Calculated properties

Tutton's salt Cs₂Mg(SO₄)₂·6H₂O / r²SCAN / per-atom electron population of the occupied O(2p) states 5.0 / occupied O 2p band center relative to the valence band maximum -2.98 eV
TaFe2Al5 in I4/mmm / r²SCAN / per-atom electron population of the occupied Ta(5d) states 4.5 / centre of gravity of the occupied Ta 5d states with respect to the Fermi energy -2.61 eV / per-atom electron population of the occupied Fe(3d) states 6.9 / centre of gravity of the occupied Fe 3d states with respect to the Fermi energy -2.45 eV / per-atom electron population of the occupied Al(3p) states 2.2 / centre of gravity of the occupied Al 3p states with respect to the Fermi energy -4.29 eV